First-principles data

## triclinic SrSiO3 (P-1, #2)
HSE06 results
theoretical smallest valence-to-conduction band separation at the same k-point: 6.19 eV

## orthorhombic VB4O7 (Cmcm, #63)
r²SCAN+U results
main component Vzz of the EFG tensor at V: 8.37 ×10²¹ V/m²
EFG asymmetry (V): 0.29
abs(CQ) for V: 10.5 MHz
highest NQR transition frequency for V: 2.24 MHz

## cubic La2CuZn (Fm-3m, #225)
r2SCAN results
N(EF): 1.01 per eV per atom

## monoclinic SnIrS(100) surface (P2_1/c, #14), outermost layer S, subsurface Ir, from the bulk band edges
HSE06 results
surface ionization potential: 5.19 eV

## MnP-type PtGe (Pnma, #62), Pt 4f XPS peak, reference: platinum, in space group 225
r2SCAN results
binding energy EB (EF = 0): 72.43 eV
core-level binding energy shift: 1.36 eV
initial-state contribution to the core-level shift: 0.73 eV
BE shift due to core-hole screening: 0.63 eV

## monoclinic KCrC4H4O10 (C2/m, #12), neutral oxygen vacancy (site 1 of 3), vs. pure elements, 40 atoms/cell
HSE06 results
defect formation enthalpy ΔHf: 4.05 eV

## rhombohedral HgIn (R-3m, #166)
r2SCAN results
Hg 5d projected DOS at the Fermi level (states/eV per Hg atom): 0.021
In 5s projected DOS at the Fermi level (states/eV per In atom): 0.10
In 5p projected DOS at the Fermi level (states/eV per In atom): 0.57

## trigonal MoCr3Ga2C2 (P3m1, #156)
r2SCAN results
mean Bader charge on molybdenum atoms: 0.81 e
mean Bader charge on chromium atoms: 1.04 e
mean Bader charge on gallium atoms: -0.40 e
mean Bader charge on carbon atoms: -1.56 e